Computed values

Ba3YIr2O9 (P63/mmc) | r2SCAN | net magnetic moment 0.92 μB per formula unit
monoclinic ZrMn5Zn3Sn (No. 8) | r2SCAN+rVV10 | net moment 0.00 μB/formula unit
Li2AgBiSe3 (P-1) | r2SCAN+rVV10 | total magnetic moment per formula unit 0.00 μB
Mn3ClF (P3m1) | r2SCAN (remark: the magnetic order is undecided) | net magnetic moment 4.96 μB/formula unit
monoclinic Ti4V2O13 (No. 15) | r2SCAN+rVV10 | net magnetic moment 0.00 μB/formula unit
Ca3Y4Te9 (R-3m) | r2SCAN | magnetic moment 0.00 μB/formula unit
tetragonal CsO2 | HSE06+D3 (remark: in its own antiferromagnetic order) | net magnetic moment 0.00 μB/formula unit
CaLaPd (Pnma) | r2SCAN | magnetic moment per formula unit 0.00 μB
Co2Ag3Cu11 (P3m1) | vdW-DF (remark: another spin order may be lower) | total magnetic moment per formula unit 3.04 μB
tetragonal ZnBe4S5 (No. 82) | r2SCAN | magnetic moment per formula unit 0.00 μB
tetragonal EuIrGe3 (No. 107) | r2SCAN+D3 (remark: in its own antiferromagnetic order) | magnetic moment 0.00 μB per formula unit
hexagonal TaNbCo4 (No. 186) | HSE12s (remark: another spin order may be lower) | total magnetic moment 9.65 μB per formula unit
rhombohedral BiTiAl2O6 (No. 146) | HSE06 (remark: another spin order may be lower) | total magnetic moment per formula unit 1.0 μB
cubic Ga3Se4 (No. 215) | r2SCAN+rVV10 | total spin moment 0.00 μB per formula unit
Na4Fe(P3O9)2·4H2O (P-1) | r2SCAN+U (remark: the magnetic order is undecided) | magnetic moment 4.00 μB per formula unit
Zr5TaNi6 (Amm2) | r2SCAN | net magnetic moment per f.u. 0.00 μB